Computed values

We ran PET-OMAD-S (machine-learned potential) on CGe₃Ta₄ in Pm and found that its volume of the unit cell (Z = 1) is 126.6 Å³.

We ran r2SCAN+D4 on F₅Sb in P1̄ and found that its volume of the unit cell (12 atoms) is 168.2 Å³ and its volume per atom is 14.02 Å³.

When MnS in Cmc21 is calculated with PBEsol, the volume of the conventional unit cell (8 atoms) is 155.0 Å³.

We ran r2SCAN+SOC on Ta3Mo2WB6 in C2 and found that its unit cell volume is 257.9 Å³ and its number of atoms in the cell is 24.

We ran revTPSS on half-Heusler CoNbSb and found that its unit-cell volume is 206.9 Å³ and its number of atoms in the cell is 12.

We ran PET-MAD-S 1.6+D3(BJ) (machine-learned potential) on theta-Al₂O₃ and found that its conventional cell volume (Z = 4) is 185.6 Å³ and its volume per atom is 9.279 Å³.

We ran r²SCAN on Be₂P₂Ra in I4/mmm and found that its unit cell volume (Z = 2) is 189.2 Å³ and its volume per atom is 18.92 Å³.

We ran PET-OMat-S (machine-learned potential) on Y5Bi4Te in I4/m and found that its cell volume is 627.5 Å³, its number of atoms in the cell is 20 and its volume per atom is 31.38 Å³.

When Au₆K₄S₅ in P31m is calculated with PW91, the unit cell volume (15 atoms) is 444.4 Å³.

When O₂Te in Pmc2₁ is calculated with r2SCAN+rVV10, the cell volume (Z = 4) is 179.0 Å³ and the volume per atom is 14.91 Å³.

We ran sX-LDA on AlF₅Na₂ in P4/mmm and found that its unit cell volume is 96.07 Å³, its number of atoms in the cell is 8 and its volume per atom is 12.01 Å³.

When Cd₂Mg₂Se₃Te in P3m1 is calculated with SevenNet-0 (machine-learned potential), the volume of the unit cell is 241.2 Å³ and the number of formula units Z is 1.

We ran PET-OMAD-S (machine-learned potential) on ordered BaS₀.₅Se₀.₅ in R3m and found that its conventional cell volume (hexagonal axes, 12 atoms) is 401.4 Å³ and its volume per atom is 33.45 Å³.

When Rb2Ni2PoO6 in C2/m is calculated with r2SCAN+U, the volume of the unit cell (22 atoms) is 333.1 Å³ and the volume per atom is 15.14 Å³.

When YTi2Rh3 in P4/mmm is calculated with PBEsol, the unit cell volume is 96.54 Å³ and the number of atoms in the cell is 6.

We ran PBEsol on Hg₃Se₂Sn₂Te₃ in R3m and found that its volume of the unit cell (hexagonal axes, 30 atoms) is 801.3 Å³.